First-principles data

La5Se2S5 [C2/m]
functional: r2SCAN
net magnetic moment: 0.00 μB per formula unit

CoNiF4 (cobalt nickel fluoride) [Cmmm, No. 65]
functional: PBE
net magnetic moment: 5.00 μB per formula unit

Ti-Co-Ni compound Ti2Co3Ni3 [Pmmm, No. 47]
functional: r2SCAN
net magnetic moment: 2.63 μB per formula unit

C16 FeZr2
functional: PBE
net magnetic moment: 0.00 μB per formula unit

MgGaVO4 (magnesium gallium vanadium oxide) [P4122, No. 91]
functional: r2SCAN+U
net magnetic moment: 0.00 μB per formula unit

LaEu3Si4 [Pmm2]
functional: r2SCAN
net magnetic moment: 22.2 μB per formula unit

MgCu4As2 [R-3m]
functional: r2SCAN
net magnetic moment: 0.00 μB per formula unit

SrTiNiAs2 [C2]
functional: PBEsol
net magnetic moment: 0.04 μB per formula unit

Mn-Pt-Ag compound Mn2PtAg [F222, No. 22]
functional: optB86b-vdW
remark: another spin order may be lower
net magnetic moment: 8.17 μB per formula unit

TiTa2O8 [F222, No. 22]
functional: r2SCAN
net magnetic moment: 0.00 μB per formula unit

Mo-Co-Ga compound MoCo2Ga [I4/mmm, No. 139]
functional: r2SCAN
remark: another spin order may be lower
net magnetic moment: 1.06 μB per formula unit

cubic strontium titanate
functional: r2SCAN+U+rVV10
net magnetic moment: 0.00 μB per formula unit